{"compound": "NiCu2Zn3", "space_group": "P4/mmm, #123", "method": "r²SCAN", "unit cell volume [Å³]": 73.01, "number of atoms in the cell": 6, "volume per atom [Å³]": 12.17}
{"compound": "LuGeNO2", "space_group": "Imma, #74", "method": "r²SCAN", "unit cell volume [Å³]": 210.1, "number of formula units Z": 4, "volume per atom [Å³]": 10.50}
{"compound": "Sc5NiTl2Pb", "space_group": "Cmcm, #63", "method": "r²SCAN", "unit cell volume [Å³]": 796.7, "number of formula units Z": 4}
{"compound": "KSrPTe4", "space_group": "P21/m, #11", "method": "r²SCAN+rVV10", "unit cell volume [Å³]": 506.4, "number of formula units Z": 2}
{"compound": "ZnMoF6", "space_group": "R-3, #148", "method": "PBEsol", "unit cell volume (hexagonal axes) [Å³]": 326.1, "number of formula units Z": 3}
{"compound": "Ni2Ge", "space_group": "P63/mmc", "method": "PET-OMat-S (machine-learned potential)", "unit cell volume [Å³]": 71.08, "number of formula units Z": 2}
{"compound": "K2NbAsO6", "space_group": "Fm-3m", "method": "vdW-DF3-opt1", "unit cell volume [Å³]": 455.6, "number of formula units Z": 4}
{"compound": "ZrTe2O8", "space_group": "C2/c, #15", "method": "r²SCAN", "unit cell volume [Å³]": 551.8, "number of atoms in the cell": 44}
{"compound": "Sr2MgH6", "space_group": "P-3m1, #164", "method": "HSE06", "unit cell volume (9 atoms) [Å³]": 108.4}
{"compound": "Zr5NbC3N3", "space_group": "P3m1, #156", "method": "PBE", "unit cell volume [Å³]": 148.0, "number of formula units Z": 1, "volume per atom [Å³]": 12.33}
{"compound": "CsNaPtAs2", "space_group": "Cmcm", "method": "PET-OMat-S+D3(BJ) (machine-learned potential)", "remark": "doubtful: it relaxed to a cell whose proportions differ from the given one's by over 8%", "unit cell volume (20 atoms) [Å³]": 514.0}
{"compound": "Pt2Ge3", "space_group": "P21/m, #11", "method": "r²SCAN", "unit cell volume [Å³]": 182.1, "number of atoms in the cell": 10}
{"compound": "Y2SSe2", "space_group": "Immm, #71", "method": "PBEsol", "unit cell volume [Å³]": 268.0, "number of formula units Z": 2, "volume per atom [Å³]": 26.80}
{"compound": "Ba2CuCd4Al3", "space_group": "P-4m2, #115", "method": "optPBE-vdW", "unit cell volume (Z = 1) [Å³]": 261.5}
{"compound": "ZnSiN2", "space_group": "R3m, #160", "method": "PBE+D3(BJ)", "unit cell volume (hexagonal axes, Z = 3) [Å³]": 126.2, "volume per atom [Å³]": 10.51}
{"compound": "V2SiO6", "space_group": "C2/m", "method": "r²SCAN+U", "unit cell volume [Å³]": 211.3, "number of atoms in the cell": 18}
{"compound": "ThRhGa", "space_group": "P-62m, #189", "method": "PBEsol", "unit cell volume [Å³]": 177.7, "number of atoms in the cell": 9, "volume per atom [Å³]": 19.74}
{"compound": "TiVCr4", "space_group": "F-43m", "method": "PBEsol", "unit cell volume [Å³]": 301.2, "number of formula units Z": 4, "volume per atom [Å³]": 12.55}
{"compound": "BaLi3", "space_group": "Pmmm", "method": "PET-OMat-S (machine-learned potential)", "unit cell volume (Z = 1) [Å³]": 123.5}
{"compound": "C12H12N2Te2", "space_group": "P-1, #2", "method": "PET-OMAD-S+D3(BJ) (machine-learned potential)", "unit cell volume (Z = 1) [Å³]": 296.4}
{"compound": "Nb2MnAu9", "space_group": "P4/mmm, #123", "method": "PBEsol", "unit cell volume (Z = 1) [Å³]": 205.6}
{"compound": "HgCd2S3", "space_group": "P63mc, #186", "method": "PBE", "unit cell volume [Å³]": 316.8, "number of formula units Z": 2, "volume per atom [Å³]": 26.40}
{"compound": "Cu4C4N4Se3S", "space_group": "Cm, #8", "method": "HSE06", "unit cell volume (32 atoms) [Å³]": 633.3}
{"compound": "Hf2NiCu3AlGa", "space_group": "P3m1, #156", "method": "r²SCAN", "unit cell volume [Å³]": 234.6, "number of formula units Z": 2}
{"compound": "rhombohedral LaGaO3", "space_group": "R-3c, #167", "method": "r²SCAN", "unit cell volume (hexagonal axes, Z = 6) [Å³]": 353.7, "volume per atom [Å³]": 11.79}
{"compound": "CuBe2", "space_group": "Fddd, #70", "method": "r²SCAN", "unit cell volume (Z = 8) [Å³]": 218.6, "volume per atom [Å³]": 9.110}
{"compound": "Gd5Ru2O12", "space_group": "C2/m", "method": "r²SCAN", "unit cell volume [Å³]": 516.8, "number of atoms in the cell": 38}
{"compound": "AlZr6N3", "space_group": "P21/m, #11", "method": "r²SCAN", "unit cell volume [Å³]": 323.6, "number of atoms in the cell": 20, "volume per atom [Å³]": 16.18}
{"compound": "Sr3ScRu2O9", "space_group": "P-3m1", "method": "r²SCAN", "unit cell volume [Å³]": 188.1, "number of formula units Z": 1}
{"compound": "LaIrGe", "space_group": "P213, #198", "method": "PET-MAD-S 1.6 (machine-learned potential)", "unit cell volume [Å³]": 276.0, "number of formula units Z": 4}
{"compound": "Ni3CuSn2", "space_group": "P-6m2", "method": "PBE", "unit cell volume [Å³]": 86.80, "number of atoms in the cell": 6, "volume per atom [Å³]": 14.47}
{"compound": "Ru2Co3Ni", "space_group": "P3m1, #156", "method": "PET-OMat-S (machine-learned potential)", "unit cell volume [Å³]": 72.32, "number of formula units Z": 1, "volume per atom [Å³]": 12.05}